{"formula": "Li₃(NH)(NH₂)", "sg": "No. 6", "xc": "hybrid DFT (HSE06)", "calculated band gap [eV]": 3.31}